Computed values

Task: estimate the GGA-PBE result for Ta2AuLi (space group Pmmm).
Answer: volume of the conventional unit cell (4 atoms) 67.19 Å³ and volume per atom 16.80 Å³